Computed values

Calculations on In(NO3)3 (Cc) with r2SCAN yield an electrons per atom (filled shells, In 5s) of 0.6, a band centre from the valence band top (filled shells, In 5s) of -6.76 eV, an electrons per atom (filled shells, In 5p) of 0.8, a band centre from the valence band top (filled shells, In 5p) of -6.77 eV, an electrons per atom (filled shells, N 2p) of 1.8 and a band centre from the valence band top (filled shells, N 2p) of -7.75 eV.
Calculations on Ti₆Ir₅Pd (C2/m, No. 12) with r2SCAN yield an electrons per atom (filled shells, Ti 3d) of 2.8, a band centre from the Fermi level (filled shells, Ti 3d) of -2.68 eV, an electrons per atom (filled shells, Ir 5d) of 8.0, a band centre from the Fermi level (filled shells, Ir 5d) of -3.63 eV, an electrons per atom (filled shells, Pd 4d) of 9.2 and a band centre from the Fermi level (filled shells, Pd 4d) of -4.21 eV.
Calculations on Ag₆InGa (P4/mmm, No. 123) with r2SCAN yield an electrons per atom (filled shells, Ag 4d) of 9.8, a band centre from the Fermi level (filled shells, Ag 4d) of -5.10 eV, an electrons per atom (filled shells, In 5s) of 1.4, a band centre from the Fermi level (filled shells, In 5s) of -5.99 eV, an electrons per atom (filled shells, In 5p) of 2.5 and a band centre from the Fermi level (filled shells, In 5p) of -3.41 eV.
With r2SCAN, we obtain for NaCe3S6 (Cmc21) an electrons per atom (filled shells, Ce 5d) of 2.0, an electrons per atom (filled shells, Ce 4f) of 1.0, a band centre from the valence band top (filled shells, Ce 4f) of -1.12 eV, an electrons per atom (filled shells, S 3p) of 4.6 and a band centre from the valence band top (filled shells, S 3p) of -2.37 eV.
With r2SCAN, we obtain for Ba₂Au₃In₂ (C2/m, No. 12) an electrons per atom (filled shells, Ba 5p) of 6.0, a band centre from the Fermi level (filled shells, Ba 5p) of -14.13 eV, an electrons per atom (filled shells, Au 5d) of 9.7, a band centre from the Fermi level (filled shells, Au 5d) of -4.68 eV, an electrons per atom (filled shells, In 5s) of 1.6 and a band centre from the Fermi level (filled shells, In 5s) of -5.20 eV.
With r2SCAN, we obtain for BiNb₃O₉ (P2₁/m, No. 11) an electrons per atom (filled shells, Bi 6s) of 1.8, a band centre from the valence band top (filled shells, Bi 6s) of -7.92 eV, an electrons per atom (filled shells, Bi 6p) of 1.1, a band centre from the valence band top (filled shells, Bi 6p) of -3.85 eV, an electrons per atom (filled shells, Nb 4d) of 2.5 and a band centre from the valence band top (filled shells, Nb 4d) of -3.88 eV.
With r2SCAN, we obtain for BaAg₂Ga₃ (Cmcm, No. 63) an electrons per atom (filled shells, Ga 4p) of 2.5 and a band centre from the Fermi level (filled shells, Ga 4p) of -3.00 eV.
Calculations on Ba₂PtAu₆Bi (C2/m, No. 12) with r2SCAN yield an electrons per atom (filled shells, Ba 5p) of 6.0, a band centre from the Fermi level (filled shells, Ba 5p) of -13.95 eV, an electrons per atom (filled shells, Pt 5d) of 9.3, a band centre from the Fermi level (filled shells, Pt 5d) of -2.61 eV, an electrons per atom (filled shells, Au 5d) of 9.8 and a band centre from the Fermi level (filled shells, Au 5d) of -4.44 eV.